{"formula": "CaAg2O4", "sg": "#88", "xc": "DFT-r2SCAN", "rms displacement at 298 K (Ag, c) [Å]": 0.061, "rms displacement at 298 K (Ag, perpendicular to c) [Å]": 0.071, "rms displacement at 298 K (Ca, c) [Å]": 0.084, "rms displacement at 298 K (Ca, perpendicular to c) [Å]": 0.084, "rms displacement at 298 K (O, c) [Å]": 0.075, "rms displacement at 298 K (O, perpendicular to c) [Å]": 0.089}
{"formula": "In2GeI8", "sg": "#12", "xc": "r²SCAN+rVV10", "electrons per atom (filled shells, I 5p)": 5.2, "band centre from the valence band top (filled shells, I 5p) [eV]": -1.66}